With r2SCAN+rVV10, we obtain for K2Na3I5 (C2/m) a computed VBM–CBM gap of 4.1 eV.
With HSE06, we obtain for the dysprosium sulfide Dy₂S₃ (Pnma, orthorhombic) (remark: 4f levels left out) a computed VBM–CBM gap of 1.5 eV. Experimentally, it has a band gap of 1.77 eV (orthorhombic).